DFT results

[DFT-PBEsol] Se3Y2 (C2/c, no. 15): hole mass (harmonic mean over directions) = 0.386 m_e, shear modulus (Hill average) = 28.36 GPa, Young's modulus (Hill average) = 70.89 GPa, Poisson's ratio (Hill average) = 0.250, longitudinal speed of sound in a polycrystal = 4.144 km/s
[r2SCAN shifted to the HSE06 gap] AmCClN2 (P21/m, no. 11): theoretical onset above band gap = 0.10 eV, onset of direct absorption at 10 per μm = 2.34 eV, direct absorption at 589 nm = 0.00 per μm, efficiency of an ideal solar cell 0.5 μm thick by direct absorption = 17.2 %
[DFT (r2SCAN)] MgPdSc2 (P4/mmm, no. 123): field gradient Vzz (Sc) = 1.61 ×10²¹ V/m², field gradient's asymmetry (Sc) = 0.29, quadrupole coupling size (Sc) = 8.56 MHz, highest NQR line (Sc) = 1.82 MHz, field gradient Vzz (Mg) = -0.93 ×10²¹ V/m², field gradient's asymmetry (Mg) = 0.00
[DFT (r2SCAN)] Cr3Hf2Mo (R-3m, no. 166): sizes of spin moments (with spin-orbit coupling, Mo) = 0.16 μB
[DFT (r2SCAN)] Ga3PdSr (I4mm, no. 107): reflectance (450 nm) = 59 %, reflectance (550 nm) = 70 %, reflectance (633 nm) = 76 %, reflectance (650 nm) = 76 %
[DFT (r2SCAN)] DyPdSn (Pnma, no. 62): field gradient Vzz (Pd) = 4.68 ×10²¹ V/m², field gradient's asymmetry (Pd) = 0.30, quadrupole coupling size (Pd) = 74.7 MHz, highest NQR line (Pd) = 22.0 MHz, field gradient Vzz (Sn) = 11.7 ×10²¹ V/m², field gradient's asymmetry (Sn) = 0.00
[DFT (r2SCAN)] C4PdZr6 (Cmcm, no. 63): permittivity at 633 nm (ε1) = 2.4, permittivity at 633 nm (ε2) = 13
[B3LYP] Bi2I4O13 (P212121, no. 19), r2SCAN-optimized structure: theoretical least direct gap = 4.83 eV
[HSE06 + spin-orbit coupling] Al0.625In0.375As/GaSb0.5As0.5 heterojunction, coherently strained to (001)-oriented InP: electron barrier from the first layer into the second = -0.186 eV, hole barrier from the first layer into the second = -0.684 eV, theoretical first layer's gap = 1.611 eV, theoretical second layer's gap = 0.741 eV
[DFT (r2SCAN)] Ag2O3 (Fdd2), (101) surface (remark: may be polar): surface energy = 0.87 J/m²
[hybrid DFT (HSE06)] CaO6Sr2W (I4/m, no. 87): net magnetic moment = 0.00 μB per atom
[MACE-MPA-0 (machine-learned potential)] N8Si3Sn3 (R-3m, no. 166): lowest optical phonon at the zone centre (negative if imaginary) = 136.5 cm⁻¹
[hybrid DFT (HSE06)] As2Se4Sr (P1, no. 1): theoretical band gap = 1.50 eV
[DFT (r2SCAN)] CrFeMn (P3m1, no. 156): interband ε2 (3 eV) = 19, interband ε2 (5 eV) = 8.7
[DFT (r2SCAN)] AlGa2LaPd (I-4m2, no. 119): states at the Fermi level per eV per atom of its element (La 5d) = 0.76, states at the Fermi level per eV per atom of its element (La 4f) = 0.072, states at the Fermi level per eV per atom of its element (Pd 4d) = 0.23, states at the Fermi level per eV per atom of its element (Ga 4s) = 0.030, states at the Fermi level per eV per atom of its element (Ga 4p) = 0.34, states at the Fermi level per eV per atom of its element (Al 3p) = 0.21
[DFT (r2SCAN)] La2O6PbTi (R-3, no. 148): lowest optical phonon at the zone centre (negative if imaginary) = 72.86 cm⁻¹
[HSE06 + spin-orbit coupling] SnSiF6 (Fm-3m), holes: Seebeck coefficient at 900 K (doping 1e+18 per cm³) = 827 μV/K, Seebeck coefficient at 900 K (doping 1e+19 per cm³) = 628 μV/K, Seebeck coefficient at 900 K (doping 1e+20 per cm³) = 430 μV/K, Seebeck coefficient at 900 K (doping 1e+21 per cm³) = 228 μV/K
[DFT (r2SCAN)] In2TeO6 (P321), at 600 K: lattice thermal conductivity = 4.1 W/(m K), isotopically pure lattice thermal conductivity = 4.1 W/(m K), lattice thermal conductivity in 100 nm grains = 2.9 W/(m K), lattice thermal diffusivity = 1.3 mm²/s, isochoric heat capacity = 3.08 MJ/(m³ K), heat capacity weighted anharmonic linewidth percent of frequency = 2.6
[DFT (r2SCAN)] Al2BaMg2N4 (Cm, no. 8): mean electron effective mass = 0.67 electron masses
[DFT (r2SCAN)] brannerite-type O6ThTi2: theoretical least direct gap = 3.70 eV, theoretical band gap with spin-orbit coupling = 3.38 eV
[r2SCAN + spin-orbit coupling] Zr2Pd2InSb (I-42d), electrons (remark: The undoped crystal's own electrons and holes change the coefficient by 10 μV/K or more up to 10¹⁸ per cm³ at 600 K and up to 10¹⁹ at 900 K, and the second set's often at heavier doping and lower temperature too. Those values hang on the gap, and on giving electrons and holes the same relaxation time. HSE06 gives these bands a gap of 0.63 eV): highest power factor over relaxation time (300 K) = 14 ×10¹⁰ W/(m K² s), highest power factor over relaxation time (600 K) = 33 ×10¹⁰ W/(m K² s), highest power factor over relaxation time (900 K) = 53 ×10¹⁰ W/(m K² s)
[r2SCAN with HSE06 band edges] CsHO (Pnma, no. 62), N substitutional on O: unpaired electrons (charge +1) = 2, unpaired electrons (charge 0) = 1, unpaired electrons (charge -1) = 0.00
[DFT (r2SCAN)] Ge2Si3 (Imma, no. 74): mean electron effective mass = 0.22 electron masses
[DFT (r2SCAN)] AuRu2Sc8 (Imm2, no. 44): mean interband ε2 from 800 to 2500 nm = 25